[HSE] Na2CdSiSe4 in I-4, (100)-oriented surface, 10.0 Å thick film: calculated minimum direct band gap = 2.952 eV
[DFT-LDA] Tl2NaIrF6 in Fm-3m: calculated minimum direct band gap = 1.571 eV